MACE-MPA-0 (machine-learned potential) run on Mn2Fe5Pt3 [P2/m, monoclinic] finished: volume of the conventional unit cell (10 atoms) = 131.8 Å³
optB86b-vdW run on rhombohedral Bi [R-3m] finished: unit cell volume (hexagonal axes) = 212.2 Å³, number of atoms in the cell = 6
DFT (LDA) run on Ti3BPb [Pm-3m, cubic] finished: unit cell volume (Z = 1) = 77.46 Å³
SevenNet-l3i5 (machine-learned potential) run on MgCdZnWO6 [R3, rhombohedral] finished: unit cell volume (hexagonal axes, 30 atoms) = 353.2 Å³
DFT (r2SCAN) run on Y2BiSbO6 [R3, rhombohedral] (remark: doubtful) finished: unit cell volume (hexagonal axes, Z = 3) = 521.4 Å³
DFT-PBEsol run on wurtzite germanium carbide [P63mc, hexagonal] finished: conventional cell volume (Z = 2) = 47.47 Å³
DFT-PBEsol run on BaPbHf2O6 [Imm2] finished: unit cell volume = 282.9 Å³, number of formula units Z = 2
PET-OMat-S (machine-learned potential) run on CsGa3 [I-4m2] finished: unit-cell volume (Z = 6) = 653.0 Å³
DFT (r2SCAN) run on Sc3As2Se [Immm] finished: unit cell volume (12 atoms) = 245.5 Å³
r²SCAN+D4 run on LiCdBi [F-43m] finished: cell volume V (12 atoms) = 318.4 Å³
optPBE-vdW run on A15 V3Pd finished: volume of the conventional unit cell (Z = 2) = 111.8 Å³, volume per atom = 13.97 Å³
DFT (r2SCAN) run on Gd3MgAlS7 [P63, hexagonal] finished: unit cell volume (Z = 2) = 511.2 Å³
DFT-PBEsol run on RuCo3Cu4Au [Imm2, orthorhombic] finished: volume of the conventional unit cell (18 atoms) = 216.6 Å³, volume per atom = 12.04 Å³
rMS-RPBEl run on Mg3Y2La [P4/mmm] finished: unit-cell volume (Z = 1) = 175.8 Å³
DFT-PBE run on fcc metallic silver finished: cell volume (4 atoms) = 71.31 Å³, volume per atom = 17.83 Å³
DFT-PBE run on cubic perovskite yttrium monoaluminate finished: volume of the unit cell = 51.35 Å³, number of formula units Z = 1, volume per atom = 10.27 Å³
DFT (r2SCAN) run on Ta2W3Re2 [I4/mmm, tetragonal] finished: unit cell volume (14 atoms) = 225.3 Å³, volume per atom = 16.09 Å³
B3LYP run on pentatitanium trisilicide (Ti5Si3) [P63/mcm, hexagonal] finished: volume of the conventional unit cell = 249.0 Å³, number of formula units Z = 2, volume per atom = 15.56 Å³
revPBE run on lithium nitrate (LiNO3) [R-3c, rhombohedral] finished: cell volume V (hexagonal axes) = 327.6 Å³, number of atoms in the cell = 30
DFT (r2SCAN) run on Pt5Ag4B [Cm, monoclinic] finished: unit cell volume = 609.6 Å³, number of atoms in the cell = 40, volume per atom = 15.24 Å³
r²SCAN+D3 run on hexagonal trisodium antimonide finished: conventional cell volume = 225.7 Å³, number of atoms in the cell = 8
r²SCAN+rVV10 run on C7H6Cl4N2O2 [Cc] finished: unit cell volume = 1075 Å³, number of atoms in the cell = 84
r²SCAN+rVV10 run on RbCu2I3 [Cmcm] finished: unit cell volume = 793.7 Å³, number of formula units Z = 4, volume per atom = 33.07 Å³
DFT (r2SCAN) run on Ca3Au8Bi [P3m1, trigonal] finished: volume of the conventional unit cell (Z = 1) = 255.8 Å³, volume per atom = 21.32 Å³
DFT (r2SCAN) run on Ba2NiSn6 [Amm2] finished: unit cell volume = 545.0 Å³, number of atoms in the cell = 18, volume per atom = 30.28 Å³
rev-vdW-DF2 run on Rb2OsO2F4 [C2/m, monoclinic] finished: volume of the unit cell = 296.3 Å³, number of formula units Z = 2, volume per atom = 16.46 Å³
DFT (LDA) run on MgRuTe [F-43m, cubic] finished: unit cell volume = 229.1 Å³, number of formula units Z = 4
optB88-vdW run on AsPSe3 [C2/m] finished: unit cell volume = 482.8 Å³, number of atoms in the cell = 20
PET-OMat-S (machine-learned potential) run on TaRu5Si4 [P4/mmm, tetragonal] finished: unit cell volume (10 atoms) = 132.8 Å³
r²SCAN+rVV10 run on Ba4BiPO [I4mm, tetragonal] finished: unit cell volume = 484.0 Å³, number of formula units Z = 2, volume per atom = 34.57 Å³
hybrid DFT (HSE06) run on MgY2 [I4/mmm, tetragonal] finished: volume of the conventional unit cell = 179.0 Å³, number of formula units Z = 2
DFT (r2SCAN) run on K2Cd2Ge2O7 [P-31m] finished: cell volume V = 182.3 Å³, number of formula units Z = 1